DFT results

1. orthorhombic Cs3Au2Br in Immm, no. 71, under 1 GPa: HSE06 lowest optical phonon at the zone centre (negative if imaginary) 23.52 cm⁻¹
2. Ti3TaN4 in Pm-3m: r²SCAN rms displacement along one axis at 298 K (Ti) 0.064 Å, rms displacement along one axis at 298 K (Ta) 0.055 Å, rms displacement along one axis at 298 K (N) 0.059 Å
3. orthorhombic Nd3CuSi3 in Imm2, no. 44: r²SCAN (remark: 4f moments left out; the magnetic order is undecided) largest atomic moment 0.20 μB, magnetisation 0.11 T, size of the spin polarisation at Fermi level 16 %, lead of parallel spins over the best other order 0.0 meV per magnetic atom
4. Te0.4Si0.34Ge0.26 glass: r2SCAN with HSE06's shift (remark: a learned potential made the glass; this method failed a lab check: Tauc gap, between like materials) calculated Tauc gap 0.684 eV